tetragonal In$_2$BiSb in P$\bar{4}$m2 by r²SCAN+rVV10 -> E above hull 4 meV atom⁻¹, E$_{coh}$ 2.78 eV per atom, DOS at the Fermi level 0.005 per eV per atom, bare Sommerfeld coefficient 0.044 mJ/(mol K²), calculated density 6.42 g/cm³, E$_{form}$ (SOC) -0.109 eV per atom
rhombohedral BaCuZn$_2$ in R3m by DFT-r2SCAN -> E above hull 7 meV atom⁻¹, E$_{coh}$ 2.41 eV per atom, DOS at the Fermi level 0.52 per eV per atom, bare Sommerfeld coefficient 4.88 mJ/(mol K²), calculated density 5.87 g/cm³
MnRhAs in P-62m by DFT-r2SCAN -> vibrational entropy S$_{vib}$ at T = 50 K 10.5 J/(mol K), vibrational entropy S$_{vib}$ at T = 100 K 35.4 J/(mol K), vibrational entropy S$_{vib}$ at T = 200 K 76.5 J/(mol K), vibrational entropy S$_{vib}$ at T = 298 K 104.1 J/(mol K), vibrational entropy S$_{vib}$ at T = 600 K 154.8 J/(mol K), vibrational entropy S$_{vib}$ at T = 1000 K 192.6 J/(mol K)
YPt6Sb in P4/mmm by DFT-r2SCAN -> E above hull 67 meV atom⁻¹, E$_{coh}$ 5.71 eV per atom, DOS at the Fermi level 0.36 per eV per atom, bare Sommerfeld coefficient 6.88 mJ/(mol K²), calculated density 16.98 g/cm³, E$_{form}$ (SOC) -0.573 eV per atom
trigonal NiAg$_2$CuIn$_2$ in P3m1, -4.5% biaxial strain in the (0001) plane by PBEsol+DMFT -> electronic specific heat coefficient C$_{el}$/T 5.166 mJ/(mol K²)
monoclinic Sc$_3$NiSi$_3$ in C2/m by r²SCAN, quasi-harmonic to first order, at constant pressure, with the electrons' part, if any -> heat capacity at constant pressure at 300 K (r2SCAN) 158.9 J/(mol K)
cubic LaMgCuZn in F$\bar{4}$3m by DFT-r2SCAN -> E above hull 31 meV atom⁻¹, E$_{coh}$ 2.98 eV per atom, DOS at the Fermi level 0.45 per eV per atom, bare Sommerfeld coefficient 4.28 mJ/(mol K²), calculated density 5.75 g/cm³
hexagonal Zr$_2$MoB$_6$ in P6/mmm by DFT-r2SCAN -> E above hull 69 meV atom⁻¹, E$_{coh}$ 6.81 eV per atom, DOS at the Fermi level 0.29 per eV per atom, bare Sommerfeld coefficient 6.12 mJ/(mol K²), calculated density 6.50 g/cm³
rhombohedral Y$_2$CuZn$_{16}$ in R3m by DFT-r2SCAN -> E above hull 13 meV atom⁻¹, E$_{coh}$ 2.15 eV per atom, DOS at the Fermi level 0.26 per eV per atom, bare Sommerfeld coefficient 11.8 mJ/(mol K²), calculated density 7.35 g/cm³
orthorhombic Hf$_2$TiNi$_2$(001) surface in Immm, 4.2 Å film by PBEsol+DMFT -> electronic specific heat coefficient C$_{el}$/T 22.075 mJ/(mol K²)
monoclinic Ba$_5$GeBr$_5$ in C2/m by r²SCAN+rVV10 -> E above hull 30 meV atom⁻¹, E$_{coh}$ 3.96 eV per atom, DOS at the Fermi level 0.31 per eV per atom, bare Sommerfeld coefficient 7.9 mJ/(mol K²), calculated density 4.41 g/cm³
LaPtAl in P-62m by DFT-r2SCAN -> E above hull 13 meV atom⁻¹, E$_{coh}$ 5.51 eV per atom, DOS at the Fermi level 0.65 per eV per atom, bare Sommerfeld coefficient 4.56 mJ/(mol K²), calculated density 9.15 g/cm³, E$_{form}$ (SOC) -1.100 eV per atom
BiMnInO6 in P-31c by r²SCAN+U -> C$_v$(50 K) 24.3 J/(mol K), C$_v$(100 K) 63.9 J/(mol K), C$_v$(200 K) 130.5 J/(mol K), C$_v$(298 K) 169.2 J/(mol K), C$_v$(600 K) 207.9 J/(mol K), C$_v$(1000 K) 217.8 J/(mol K)
tetragonal NbSn$_2$ in I4/mcm by PBEsol+DMFT -> electronic specific heat coefficient C$_{el}$/T 5.133 mJ/(mol K²)
tetragonal Pd$_8$Sn in I4/mmm by PBEsol+DMFT -> electronic specific heat coefficient C$_{el}$/T 19.215 mJ/(mol K²)
tetragonal Sc$_4$Mg$_3$Hf in P4/mmm by DFT-r2SCAN -> E above hull 17 meV atom⁻¹, E$_{coh}$ 3.47 eV per atom, DOS at the Fermi level 0.81 per eV per atom, bare Sommerfeld coefficient 15.28 mJ/(mol K²), calculated density 3.82 g/cm³, E$_{form}$ (SOC) -0.017 eV per atom
tetragonal Ca$_3$Ag$_2$Al in P4/mmm by DFT-r2SCAN -> E above hull 54 meV atom⁻¹, E$_{coh}$ 2.85 eV per atom, DOS at the Fermi level 0.61 per eV per atom, bare Sommerfeld coefficient 8.58 mJ/(mol K²), calculated density 3.98 g/cm³
monoclinic Ba$_3$Ag$_2$In$_3$ in C2/m by DFT-r2SCAN -> E above hull 78 meV atom⁻¹, E$_{coh}$ 2.80 eV per atom, DOS at the Fermi level 0.65 per eV per atom, bare Sommerfeld coefficient 12.24 mJ/(mol K²), calculated density 5.96 g/cm³
SiSn in Pnnm by DFT-PBEsol -> frequency of the lowest Γ-point optical mode (negative values denote imaginary frequencies) 44.93 1/cm, orientation-averaged linear thermal expansion coefficient α$_L$(300 K) 4.080 ppm/°C, Grüneisen parameter at 300 K 0.546, heat capacity C$_p$ at 300 K 44.72 J/(mol K), S at 298.15 K 63.02 J/(mol K)
YNiPt2 in P4/mmm by DFT-r2SCAN -> E above hull 101 meV atom⁻¹, E$_{coh}$ 5.84 eV per atom, DOS at the Fermi level 0.70 per eV per atom, bare Sommerfeld coefficient 6.56 mJ/(mol K²), calculated density 13.71 g/cm³, E$_{form}$ (SOC) -0.781 eV per atom
orthorhombic MgZn$_2$Ga$_7$ in Cmmm by DFT-r2SCAN -> E above hull 128 meV atom⁻¹, E$_{coh}$ 2.38 eV per atom, DOS at the Fermi level 0.32 per eV per atom, bare Sommerfeld coefficient 7.5 mJ/(mol K²), calculated density 5.68 g/cm³
orthorhombic CaAg$_2$Ga in Pnma by DFT-r2SCAN -> E above hull 20 meV atom⁻¹, E$_{coh}$ 2.99 eV per atom, DOS at the Fermi level 0.31 per eV per atom, bare Sommerfeld coefficient 2.92 mJ/(mol K²), calculated density 6.52 g/cm³
orthorhombic Zr$_2$Te in Pnma, element: Te by a learned potential, harmonic, at constant volume, on a structure that the potential relaxed and DFT didn't -> lattice specific heat C$_v$ at 298 K (harmonic phonons, ML potential) 71.4 J/(mol K)
orthorhombic VW$_2$GeSi$_5$(100) surface in Fmm2, 4.5 Å film by PBEsol+DMFT -> electronic specific heat coefficient C$_{el}$/T 12.834 mJ/(mol K²)